DFT results

r2SCAN predicts that Pd2Au3In in Fddd has an average net Bader charge per Pd atom of -0.14 e, an average net Bader charge per Au atom of -0.20 e and an average net Bader charge per In atom of 0.90 e.